Simulation summary

According to HSE06, the (110) surface of Ni3CoFe in I4mm (3.5 Å slab) (remark: doubtful: it includes the strain energy of another functional's geometry) has a surface energy γ of 1.62 J/m².
At the r2SCAN level, the (100) surface of Mo3CuS4 in P-1 (terminated by S over Cu) shows a surface energy γ of 0.43 J/m².
At the PET-OMat-S (machine-learned potential) level, the (11-20) surface of BiHgAs in P3m1 (10.2 Å slab) shows a surface energy γ of 0.22 J/m².
According to r2SCAN, the (010) surface of Ho4BS3 in Cmmm has a surface energy γ of 0.90 J/m².
According to r2SCAN, the (102) surface of Mg4GaAl3Cr4S16 in P2/m (remark: perhaps lowered by a distortion) has a surface energy γ of 0.97 J/m².
At the r2SCAN level, the (10-10) surface of GaZnGd in P63/mmc (terminated by half a plane of Gd over ZnGa) shows a surface energy γ of 1.63 J/m².
According to r2SCAN, the (10-2) surface of MoTe2O7 in P21/c has a surface energy γ of 0.33 J/m².
According to HSE06, the (101) surface of NbPt3Al2 in P4/mmm (8.2 Å film) (remark: doubtful: it includes the strain energy of another functional's geometry) has a surface energy γ of 1.93 J/m².
At the MACE-MPA-0 (machine-learned potential) level, the (110) surface of Ta2Ru3Al in P4/mmm (8.8 Å film) shows a surface energy γ of 2.08 J/m².
According to PBEsol, the (11-20) surface of SrLi4As2 in R-3m (10.9 Å slab) has a surface energy γ of 0.86 J/m².
According to r2SCAN, the (11-2) surface of HfScLaCaO6 in P21 has a surface energy γ of 1.40 J/m².
According to r2SCAN, the (310) surface of Ta4Sr3O12 in Im-3 has a surface energy γ of 1.32 J/m².
According to r2SCAN, the (11-1) surface of BiB2AsO6 in P1 has a surface energy γ of 0.55 J/m².
At the r2SCAN level, the (101) surface of Al2Zn4AgLiO8 in P21/c shows a surface energy γ of 0.94 J/m².
At the r2SCAN level, the (001) surface of Al4PdLa in Cmcm (terminated by half a plane of Al over Al and LaPdAl) shows a surface energy γ of 1.38 J/m².
At the r²SCAN+U+rVV10 level, the (001) surface of Fe2O13N4 in C2/c shows a surface energy γ of 0.18 J/m².